First-principles data

CsRu(PO$_4$)$_2$ in P$\bar{3}$ by r²SCAN -> energy above the hull (EAH) 0.0 meV atom⁻¹, E$_{coh}$ per atom 5.04 eV atom⁻¹, D$_{calc}$ 3.77 g cm⁻³
BaMoO$_3$(SeO$_3$) in P2$_1$/c by r²SCAN -> energy above the hull (EAH) 0.0 meV atom⁻¹, E$_{coh}$ per atom 5.12 eV atom⁻¹, D$_{calc}$ 5.06 g cm⁻³